First-principles data

compound  space group  case  theory  remark  E_form [eV atom⁻¹]  observed
Ru-1212 (RuCu2EuSr2O8)  P4/mmm, #123  -  DFT (r2SCAN)  -  -2.02  -
tetragonal Ru5HfSi4  P4/mmm, #123  -  DFT (PBEsol)  -  -0.69  -
orthorhombic InZrHfMg  Pmmm, #47  2/2 superlattice  DFT (PBEsol)  -  -0.15  -
orthorhombic Cu2AgRh  Pmm2, #25  -  PET-OMAD-S (machine-learned potential)  -  0.18  -
triclinic InSbTe4  P-1, #2  -  SevenNet-l3i5 (machine-learned potential)  -  -0.13  -
tetragonal In2CuLiSe4  I-4, #82  -  DFT (r2SCAN)  -  -0.80  -
orthorhombic YSeCl  Pmmn, #59  -  r2SCAN+D3(BJ)  -  -2.42  -
orthorhombic Co2Ge  Fmmm, #69  -  DFT (r2SCAN)  -  0.24  -
triclinic MoCuO4  P-1, #2  -  DFT (r2SCAN)  -  -1.62  formation enthalpy -226.6 kcal/mol, or -1.638 eV/atom
cotunnite-type SnCl2  Pnma, #62  -  DFT (r2SCAN)  -  -1.14  formation enthalpy -325.1 kJ/mol (298 K)
trigonal TiSc  P-3m1, #164  2/2 superlattice  DFT (LDA)  -  0.07  -
triclinic Np3FeK2O12  P-1, #2  -  r2SCAN+U  -  -2.51  -
hexagonal BiO2  P63/mmc, #194  spin-unpolarized  DFT (r2SCAN)  -  -0.72  -
PbEu2SnTe4  P4/mmm  -  r2SCAN+rVV10  -  -1.17  -
monoclinic ZnRu2La6  C2/m, #12  -  DFT (r2SCAN)  -  -0.22  -
zircon-type VDyO4  -  -  PBE+D3  -  -3.06  -
Sc4HfZr3N8  R-3m  -  DFT (r2SCAN)  -  -2.10  -
tetragonal Mn2AsO6  P42/mnm, #136  -  r2SCAN+U  -  -1.71  -
tetragonal In2MgY  I-42m, #121  -  DFT (r2SCAN)  -  -0.40  -
monoclinic CaGeP2O8  C2/m, #12  -  WC  doubtful: it includes the strain energy of another functional's geometry  -2.33  -
tetragonal CuRhNb  I4mm, #107  -  DFT (r2SCAN)  -  -0.25  -
cubic Ir2TaLi  Fm-3m, #225  -  DFT (r2SCAN)  -  -0.68  -
monoclinic Ga3Al3Ag8  Pm, #6  Pm ordering, 29% unlike pairs  DFT (r2SCAN)  -  0.01  -
orthorhombic LiGeNbO5  Pnma, #62  -  DFT (r2SCAN)  -  -2.42  -
monoclinic MoWSSe3  P21/m, #11  2D sheet, 1-layer slab  DFT (LDA)  doubtful: it includes the strain energy of another functional's geometry  -0.72  -
trigonal HfLi2F6  P312, #149  -  RPA@r2SCAN  -  -3.56  -
YLuN2  P-3m1  -  PET-MAD-S 1.6 (machine-learned potential)  -  -2.06  -
rhombohedral GeS  R3m, #160  -  r2SCAN+rVV10  -  -0.20  GeS (orthorhombic, Pnma): formation enthalpy -69 kJ/mol
rhombohedral GaNb2C  R3m, #160  -  DFT (r2SCAN)  -  -0.60  -
ZrVO4  I41md  -  r2SCAN+U  -  -3.05  -
rhombohedral Zn3HgMgS5  R3m, #160  -  hybrid DFT (HSE06)  -  -0.93  -
rhombohedral CoC34O4  R-3m, #166  -  r2SCAN+rVV10  -  0.17  -